First-principles data

According to HSE06, a missing Sb atom adjacent to Si replacing Sb (v_{Sb}–Si_{Sb}) in zinc-blende gallium(III) antimonide in F-43m (remark: Si_Sb–v_Sb can rearrange into a lower defect; shallow levels aren't counted) has a highest stable charge of 2 e.
According to HSE06, a F interstitial defect adjacent to Nb replacing Hf (F_{i}–Nb_{Hf}) in baddeleyite-type hafnium(IV) oxide (remark: Nb_Hf–F_i can rearrange into a lower defect; shallow levels aren't counted) has a highest stable charge of 1 e and a lowest stable charge of -2 e.
According to HSE06, Y replacing Al adjacent to Ti replacing Al (Y_{Al}–Ti_{Al}) in 2H-aluminium nitride (remark: shallow levels aren't counted) has a highest stable charge of 1 e and a lowest stable charge of -1 e.
At the HSE06 level, a H interstitial defect adjacent to substitutional S (H_{i}–S_{C}) in diamond (carbon) (remark: shallow levels aren't counted) shows a highest stable charge of 1 e and a lowest stable charge of -1 e.